| formula | space group | functional | cell volume (28 atoms) [Å³] |
|---|---|---|---|
| Ag2V3BiO8 | P2/c | PBE+U | 366.0 |